First-principles data

At the PET-OMAD-S (machine-learned potential) level, SrLaSi2 [Cmcm] shows a unit cell volume of 417.1 Å³ and a number of atoms in the cell of 16.
According to HSEsol, Sn2V [Fddd, #70] has a unit cell volume (48 atoms) of 924.6 Å³.
At the hybrid DFT (HSE06) level, CuCPS [R3m, #160] shows a unit cell volume (hexagonal axes, 12 atoms) of 245.8 Å³ and a volume per atom of 20.49 Å³.
According to DFT-PBE, VLiCs2S4 [Fddd, #70] has a unit cell volume (64 atoms) of 2068 Å³.
According to DFT (r2SCAN), Al3NiMg [P21/m, #11] has a unit cell volume of 161.6 Å³ and a number of formula units Z of 2.
At the DFT (r2SCAN) level, NiCoSi4 [P4/mmm, #123] shows a unit cell volume of 75.84 Å³ and a number of formula units Z of 1.
At the DFT (r2SCAN) level, Al2LuScO6 [I-42m, #121] shows a unit cell volume (Z = 2) of 191.3 Å³.
According to DFT (r2SCAN), Na2ZnSn3 [Cm] has a unit cell volume of 313.6 Å³ and a number of atoms in the cell of 12.
At the DFT-PBEsol level, Ga2In2AgLi2NaS8 [C2, #5] shows a unit cell volume of 722.5 Å³, a number of atoms in the cell of 32 and a volume per atom of 22.58 Å³.
At the DFT-PBEsol level, Sc2SbTe [R-3m, #166] shows a unit cell volume (hexagonal axes, Z = 3) of 294.7 Å³.
According to r²SCAN+rVV10, Ga2CuAg [Pmm2, #25] has a unit cell volume of 60.30 Å³ and a number of atoms in the cell of 4.
According to WC, AuCs2H [R-3m, #166] has a unit cell volume (hexagonal axes, Z = 3) of 434.0 Å³ and a volume per atom of 36.17 Å³.
According to PBE+D3(BJ), V3ZrSe6Te2 [Pm] has a unit cell volume of 256.6 Å³ and a number of formula units Z of 1.
According to r²SCAN+rVV10, Fr4CdP2 [Pnnm] has a unit cell volume of 642.6 Å³ and a number of atoms in the cell of 14.
According to DFT-PBE, Sc2YN3 [C2/m, #12] has a unit cell volume of 302.1 Å³ and a number of formula units Z of 4.
At the DFT (r2SCAN) level, Nd4OsIn [F-43m] shows a unit cell volume (Z = 16) of 2770 Å³ and a volume per atom of 28.85 Å³.
According to r²SCAN+rVV10, Sn3Si3N8 [R-3m, #166] has a unit cell volume (hexagonal axes) of 443.7 Å³ and a number of formula units Z of 3.
At the DFT-PBEsol level, AgCuCl2 [P-4m2, #115] shows a unit cell volume of 86.33 Å³ and a number of formula units Z of 1.
At the HSEsol level, Al2CuIr [Cmme, #67] shows a unit cell volume (Z = 4) of 208.9 Å³.
At the PET-OMat-S (machine-learned potential) level, Au5Pu [P6/mmm, #191] shows a unit cell volume (6 atoms) of 126.8 Å³.
At the rev-vdW-DF2 level, Co2ZnO4 [Fd-3m, #227] shows a unit cell volume (Z = 8) of 531.4 Å³ and a volume per atom of 9.490 Å³.
According to DFT-PBEsol, Nb2Ti2C3 [R-3m, #166] has a unit cell volume (hexagonal axes) of 243.4 Å³ and a number of formula units Z of 3.
At the DFT (r2SCAN) level, SnSi2O6 [C222, #21] shows a unit cell volume (Z = 2) of 291.0 Å³.
According to r²SCANh, CdTe2 [Pa-3, #205] has a unit cell volume (12 atoms) of 375.1 Å³.